{"formula": "Mg3SbP", "sg": "P6_3cm", "xc": "PET-MAD, harmonic, at constant volume, on a structure that the potential relaxed and DFT didn't", "harmonic heat capacity at 298 K by a learned potential [J/(mol K)]": 114.0}